Fe2SrO4 (P21/m, #11), at T = 600 K | r²SCAN+U | phonon frequency at 50% of cumulative κ_lat (grain size 100 nm) 83 cm^-1 | phonon frequency at 90% of cumulative κ_lat (grain size 100 nm) 245 cm^-1
Zr4Si2CN (P-3m1, #164), (0001)-plane biaxial strain: -2.25% | r2SCAN | electronic density of states near the Fermi level (within about 0.2 eV) 0.326 states/eV per atom | E(ε) − E(0) 13.20 meV/atom | average in-plane stress (tensile positive) -6.172 GPa
CuAgF6(11-20) (R-3, #148), t_film = 7.9 Å | PBEsol | conduction band minimum below the vacuum level 8.81 eV
BiCoSb (Pmn21, #31) | r2SCAN | L* value 79 | CIE 1976 a* coordinate 2 | CIELAB yellow-blue coordinate b* -3 | colour coordinate C* (CIELAB) 3
barium cobalt vanadate (I41/acd, #142) | r²SCAN+U and HSE06 | strongest infrared line wavenumber 759 cm^-1 | intensity of the strongest IR band 4067 km/mol | total infrared intensity 10332 km/mol | largest ω_LO among the polar modes 904 cm^-1
chalcopyrite AgGaS2 (I-42d), +2.4% uniaxial strain along [110], other dimensions held | HSE06 | avg. NN distance r_NN 2.372 Å | shortest S–neighbor distance in the first coordination shell 2.301 Å | maximum first-shell bond length around sulfur 2.614 Å
CaSr2SbN (P4/mmm, #123) | r²SCAN+rVV10 | magnitude of e²qQ/h at the Ca site 10.6 MHz | highest zero-field quadrupole resonance frequency of the Ca nuclei 2.26 MHz | EFG tensor eigenvalue V_zz for Sb -8.56 ×10²¹ V/m² | (V_xx − V_yy)/V_zz at the Sb site 0.00 | magnitude of e²qQ/h at the Sb site 112 MHz | highest zero-field quadrupole resonance frequency of the Sb nuclei 33.7 MHz
SrBa3O4 (Cmmm, #65), strontium interstitial, under the most favorable growth conditions for the defect | r²SCAN with HSE06 band edges (remark: further charges may be stable) | formation energy E_f of the defect with charge 0 for a Fermi level at the top of the valence band 4.51 eV
CuBi2Rb3S5 (P2/c, #13) | r2SCAN | r2SCAN electronic dielectric constant 5.68
B4P2BiSb (P3m1, #156) | HLE17 | median photon energy of the optical transitions 5.211 eV
RuCu2AgF8 (P-1, #2) | r2SCAN | stiffness coefficient c24 -8.2 GPa | stiffness coefficient c25 3.9 GPa | stiffness coefficient c26 -12.6 GPa | stiffness coefficient c34 0.9 GPa | stiffness coefficient c35 4.8 GPa | stiffness coefficient c36 -18.2 GPa
C18H22N2O10 (P-1, #2) | r²SCAN+rVV10 | DOS effective mass m_d* of the conduction band 14 m_0 | effective density of states in the conduction band at 300 K 1.3e+21 cm^-3 | energy difference between the first and second conduction bands 0.95 eV | valence-band hole effective mass 3.5 m_0 | hole DOS effective mass 4.8 m_0 | effective density of states in the valence band at 300 K 2.7e+20 cm^-3
Ga2Co4Mn2C(101) (I4/mmm, #139), t_film = 8.4 Å | PBEsol | avg. NN distance r_NN 2.019 Å | height difference between the highest and lowest nuclei in the film 6.780 Å | minimum nearest-neighbour distance 1.864 Å
Ba3B2Hf3O12 (P-62m, #189) | r²SCAN+D3(BJ)-ATM | low-frequency dielectric constant 19.0
Y2SrSi3O10 (P-1, #2), zirconium dopant on an yttrium site, site multiplicity 2, Wyckoff letter i, coordinates 0.34, 0.24, 0.69 | r²SCAN with HSE06 band edges | number of unpaired electrons in the +1 charge state 0.00 | number of unpaired electrons in the 0 charge state 1 | number of unpaired electrons in the -1 charge state 0.00 | number of unpaired electrons in the -2 charge state 1
AlSiP3 (Pnma, #62), neutral phosphorus vacancy defect, 8d site (0.11, 0.06, 0.61), P-rich conditions | r2SCAN | ΔE_f 2.45 eV
HfSSe (C2/m, #12), under an applied pressure of 6 GPa | PET-OMat-S+D3(BJ) (machine-learned potential) | volume per atom 20.5 Å^3/atom
monoclinic digallium trisulfide, chromium dopant on a gallium site, 4a site at x = 0.16, y = 0.4, z = 0.49, growth conditions giving the lowest defect formation energy | r²SCAN with HSE06 band edges | defect formation energy at mid-gap 1.55 eV
BaUHfS6 (P-31c) | r²SCAN shifted to the HSE06 gap+SOC | static index of refraction (electronic only) 2.49 | optical dielectric constant 6.18 | refractive index at 589 nm 2.84 | birefringence Δn at long wavelengths 0.185 | Δn(589 nm) 0.303 | optical absorption edge at 1 μm⁻¹ (direct transitions only) 2.17 eV
Al3Nb2Hf4C3 (C2/c, #15) | r2SCAN | Hf 5d partial density of states at the Fermi level per eV per Hf atom 0.45 | Nb 4d partial density of states at the Fermi level per eV per Nb atom 0.65 | Al 3p partial density of states at the Fermi level per eV per Al atom 0.13 | C 2p partial density of states at the Fermi level per eV per C atom 0.044
I4/mmm NbPd3(101) on C2 BaTi2O5(10-1) | r²SCAN+rVV10 (remark: this method failed a lab check: work of separation) | W_sep 2.33 J m⁻²
amorphous Hf2Si2N2O5, carbon interstitial defect, mean value for the sites sampled | r2SCAN (remark: the same calculation in HSE06 failed its lab check in oxides; a learned potential made the glass) | (+3/+2) triple donor level above the valence band -0.20 eV | (+2/+1) double donor level above the valence band 1.79 eV | (+1/0) donor level above the valence band 1.50 eV | (0/−1) acceptor level above the valence band 2.04 eV | (−1/−2) double acceptor level above the valence band 2.02 eV | (−2/−3) triple acceptor level above the valence band 3.62 eV
Bi3SbS6 (P21/m, #11), sulfur vacancy defect, 2e site at (0.75, 0.25, 0.2), most favorable growth conditions for the defect | r²SCAN+rVV10 with HSE06 band edges (remark: further charges may be stable) | formation energy E_f of the defect with charge +2 for a Fermi level at the top of the valence band -1.39 eV | formation energy E_f of the defect with charge +1 for a Fermi level at the top of the valence band -0.03 eV | formation energy E_f of the defect with charge 0 for a Fermi level at the top of the valence band 0.93 eV
Cu3CoCa2Ge4 (P-4m2, #115) | r2SCAN | stiffness coefficient c11 137 GPa | stiffness coefficient c12 45.6 GPa | stiffness coefficient c13 66.3 GPa | stiffness coefficient c33 139 GPa | stiffness coefficient c44 41.6 GPa | stiffness coefficient c66 44.0 GPa
Zr0.75Nb2.25Zn3N (Fd-3m, #227), statistically disordered mixed crystal | r2SCAN | average Zr–N nearest-neighbor distance 2.23 Å | average Nb–N nearest-neighbor distance 2.17 Å
YCuSnS3 (P21/m) | r²SCAN+SOC | S_undoped(900 K) -344 μV/K
germanium(II) selenide (R-3m, #166) | r²SCAN+SOC (remark: The undoped crystal's own electrons and holes change the coefficient by 10 μV/K or more up to 10¹⁹ per cm³ at 300 K, up to 10²⁰ at 600 K and up to 10²⁰ at 900 K, and the second set's often at heavier doping and lower temperature too. Those values, of which some even have their sign reversed, hang on the gap, and on giving electrons and holes the same relaxation time. r2SCAN usually makes a gap too narrow. HSE06 gives these bands a gap of 0.23 eV) | S_undoped(300 K) -136 μV/K | S_undoped(600 K) -93 μV/K | S_undoped(900 K) -77 μV/K
Ag2CdSnSe4 (I-42m), +1.5% biaxial strain in the (110) plane | PBEsol | volume per atom 27.6 Å^3/atom
arsenious sulfide (C2, #5) | r²SCAN+rVV10 | shear modulus of elasticity 12 GPa | Young's modulus 29 GPa; vs measured: As2S3 (amorphous): shear modulus 6 GPa, Young's modulus 15.9 GPa (298 K)
BaCrSeO6 (C2) | r²SCAN and HSE06 | stiffness coefficient c46 -23.6 GPa
PtRhSi (F-43m, #216) | r2SCAN | bare plasma frequency ω_pl 7.19 eV | r.m.s. Fermi speed 9.67 ×10⁵ m/s | bulk resistivity × electron mean free path 9.44 ×10⁻¹⁶ Ω m²
Ir2SmBa3O9 (P63/mmc, #194) | HSE06 (remark: 4f levels left out) | calculated band-gap energy 0.00 eV